Computed values

crystal & space group & theory & result \\
\hline
MgAl2S4 & Fd-3m & r²SCAN & elastic shear modulus 40 GPa; E-modulus 103 GPa \\
neodymium oxycyanamide (Nd2O2(CN2)) & P-3m1, No. 164 & r²SCAN & elastic shear modulus 23.2 GPa; E-modulus 65.1 GPa; transverse contraction ratio 0.41; ρ_calc 5.44 g/cm^3; modulus of hydrostatic compression 116 GPa; universal anisotropic index 6.4 \\
NaMnFe3W2O12 & R3 & r2SCAN+U & elastic shear modulus 41 GPa; E-modulus 110 GPa \\